1. LiAc4AgO8 (Cmmm): r²SCAN average net Bader charge per Li atom 0.91 e, average net Bader charge per Ag atom 1.00 e, average net Bader charge per Ac atom 2.23 e, average net Bader charge per O atom -1.36 e
2. rhombohedral GeTa3(PO4)6 (R3, no. 146): PBEsol+U longitudinal piezoelectric e constant maximised over direction 0.20 C/m², maximum d33 over all directions 1.7 pC/N, highest piezoelectric d constant for shear deformation 3.6 pC/N, magnitude of dh 0.3 pC/N, highest longitudinal piezoelectric coefficient g 18.3 mV m/N, maximum piezoelectric coupling k² for the thickness mode 0.3 %
3. monoclinic CaY15O24 (C2, no. 5): r²SCAN elastic constant C46 -2.0 GPa
4. orthorhombic In2WO6 (Pnnm, no. 58): r2SCAN + spin-orbit coupling magnitude of the valence-band spin splitting 0.00 meV, VB spin-splitting coefficient α 0.00 eV Å, conduction band spin-splitting energy 0.00 meV, CB spin-splitting coefficient α 0.00 eV Å
5. monoclinic terbium niobate (010) (P2/c, no. 13): r2SCAN+rVV10 (remark: 4f levels left out) depth of the conduction band minimum below the vacuum level in semilocal DFT 3.83 eV, surface ionization potential (semilocal DFT) 7.69 eV
6. orthorhombic Y7Co2Bi2 (Imm2, no. 44): r²SCAN net spin moment 0.00 μB per atom
7. monoclinic TlAgCrCl6 (C2, no. 5): r2SCAN+U+rVV10 distance to the convex hull 79 meV atom⁻¹, crystallographic density Dx 3.96 g/cm^3, E_form (SOC) -1.004 eV atom⁻¹
8. tetragonal Pb3Sn2Se5 (I4/mmm, no. 139): vdW-DF2 formation enthalpy -0.58 eV atom⁻¹
9. α-platinum dioxide (P63mc, no. 186): r2SCAN+rVV10 phonon thermal conductivity κph in the direction where it is highest, from the Boltzmann equation with r2SCAN at 300 K 443.13 W m⁻¹ K⁻¹
10. tetragonal Ni4AgZn5 (P4/mmm, no. 123): r²SCAN ρλ along the worst axis 11.9 ×10⁻¹⁶ Ω m²
11. triclinic La4NiCo3O12 (P-1, no. 2), absolute temperature 600 K: r2SCAN+U phonon frequency below which 50% of the heat is carried 64 cm⁻¹, phonon frequency below which 90% of the heat is carried 288 cm⁻¹
12. tetragonal HfPd12Sn3 (P4/mmm, no. 123): r²SCAN mean imaginary dielectric constant ε₂ due to interband transitions at wavelengths of 800 to 2500 nm 42
13. monoclinic Zr2CoSi2 (C2/m, no. 12): r²SCAN average net Bader charge per Zr atom 1.44 e, average net Bader charge per Co atom -0.75 e, average net Bader charge per Si atom -1.06 e
14. monoclinic Eu11Zn6Sb12 (201) (C2/m, no. 12): r2SCAN+rVV10 work function Φ 4.05 eV
15. cubic CaPdAuSn (F-43m, no. 216): r²SCAN unscreened Drude ħω_p 6.02 eV, lowest bulk plasmon energy 12.14 eV, localized surface plasmon resonance quality factor −ε1/ε2 at 633 nm 1.6, solar absorptance αs (opaque) 30 %, fraction of daylight transmitted by a 10-nm-thick film 40 %, mean imaginary dielectric constant ε₂ due to interband transitions at wavelengths of 800 to 2500 nm 30
16. Al-terminated V2AlC (0001) with a Sb (0001) overlayer: r2SCAN+rVV10 work of separation W_sep 0.90 J m⁻², metal–substrate work of adhesion Wa (not exceeding 2σ_metal) 0.60 J m⁻², angle of contact 0 degrees, interlayer distance at the interface 2.42 angstrom
17. monoclinic ZnMnF4 (P21/c, no. 14): r2SCAN + spin-orbit coupling MAE per unit volume 0.077 MJ/m³, magnetocrystalline anisotropy energy 0.036 meV per magnetic atom
18. hexagonal La3HfSb5 (P63/mcm, no. 193): r2SCAN+rVV10 N(EF) including spin-orbit coupling 0.31 per eV per atom
19. orthorhombic Ba3Pd2Zn3 (Cmcm, no. 63): r²SCAN ⟨V_Bader⟩(Ba) 30.1 Å3, ⟨V_Bader⟩(Pd) 27.5 Å3, ⟨V_Bader⟩(Zn) 25.2 Å3
20. hexagonal BaAgSb (P63/mmc, no. 194): r2SCAN + spin-orbit coupling (remark: The undoped crystal's own electrons and holes change the coefficient by 10 μV/K or more up to 10¹⁸ per cm³ at 300 K, up to 10¹⁹ at 600 K and up to 10¹⁹ at 900 K, and the second set's often at heavier doping and lower temperature too. Those values hang on the gap, and on giving electrons and holes the same relaxation time. r2SCAN usually makes a gap too narrow. HSE06 gives these bands a gap of 0.33 eV) intrinsic charge-carrier density (ni, 300 K) 4.2e+17 cm⁻³, intrinsic charge-carrier density (ni, 600 K) 4.5e+18 cm⁻³, intrinsic charge-carrier density (ni, 900 K) 1.5e+19 cm⁻³
21. Ag5AsS5 (C2/m): r²SCAN electron occupation of the 4d subshell per silver atom 9.7, centre of gravity of the occupied Ag 4d states with respect to the Fermi energy -4.06 eV, electron occupation of the 4s subshell per arsenic atom 1.9, centre of gravity of the occupied As 4s states with respect to the Fermi energy -10.69 eV, electron occupation of the 4p subshell per arsenic atom 2.6, electron occupation of the 3p subshell per sulfur atom 4.7
22. TiSi on CdS(000-1): r2SCAN with HSE06 band edges (remark: this method failed a lab check: a barrier's change between two contacts on one III–V crystal; this method failed a lab check: a barrier's change between two nitrides or other such compounds on Si or Ge) n-SBH 0.30 eV, p-SBH 1.86 eV
23. Hf2S3Se (Pm), sheet, 3 layers: PET-OMat-S+D3(BJ) (machine-learned potential) energy of cleavage 0.43 J m⁻²
24. orthorhombic Ag2PdS2 (Cmc21, no. 36), using the Na2PdS2 cell parameters: r²SCAN (remark: without LO-TO splitting) maximum zone-center phonon frequency (no LO-TO splitting) 316 cm⁻¹